Cs2MgPbTe4 [I-42m]
functional: PBEsol+D3
unit cell volume: 586.4 Å³
number of atoms in the cell: 16